Computed values

According to r²SCAN, CsRbNa2BrCl3 [Cm] has a volume of 32.2 Å³ per atom. At the HSE level, trigonal In3Al3NP5 [P3m1] (uniaxial strain ε = +1% along [1-100]) shows a volume of 21.4 Å³ per atom.